Calculated properties

Task: estimate the DFT (r2SCAN) result for NdN [F-43m] (remark: 4f moments left out).
Answer: magnetic moment 0.00 μB per formula unit

Q: What does r²SCAN+rVV10 give for KCuZrTe3 [Cmcm]?
A: The magnetic moment is 0.00 μB per formula unit.